Cs3TeO3F3 (space group R3) / r²SCAN / volume: 21.6 A^3/atom